Simulation summary

At the r2SCAN+U level, Fe2TiV3(PO4)6 [P1] shows a conduction-band density-of-states effective mass of 12 m_e, an effective density of states at the conduction band edge at 300 K of 1.1e+21 per cm³, an energy difference from the first conduction band to the next with the same spin of 0.06 eV, an energy separation to the opposite-spin conduction band minimum of 1.01 eV, a hole effective mass of 6.0 m_e and a m*_DOS,h of 4.2 m_e.
According to r²SCAN, TaSi2 on BeTe(001) has an interface energy of 1.69 J/m2.
At the HSE level, AgInHfS₄ [Imma] shows a calculated smallest valence-to-conduction band separation at the same k-point of 1.56 eV, a calculated energy gap including spin-orbit interaction of 1.55 eV and a calculated smallest same-k valence-to-conduction gap with SOC of 1.55 eV.
According to r²SCAN, aluminum tantalate [C2/m] (at a temperature of 300 K) has a median free path of the heat carriers of 100 nm, a κ-weighted median phonon speed of 3.3 km/s and a τ_median of heat-conducting phonons of 25 ps.
According to r²SCAN, TiV₅Sn₂ [P4̄m2] has a spontaneous magnetization of 0.076 T and a spin polarization at EF of -58 %.
According to r²SCAN, KHgF₆ [P1̄] has a total magnetic moment per atom of 0.00 Bohr magnetons per atom.
According to r²SCAN, Ba₈In₈O₁₉ [Cm] has a C44 of 42.3 GPa, a C55 of 51.7 GPa, a C66 of 46.1 GPa, a C15 of 3.3 GPa, a C25 of -8.0 GPa and a C35 of 2.5 GPa.
At the r²SCAN level, KAlGe [P6̄m2] shows a unit cell dimension a of 4.260 Å, a unit cell dimension c of 5.511 Å, a density of 2.660 g/cm³ and an average nearest-neighbor distance of 2.871 Å.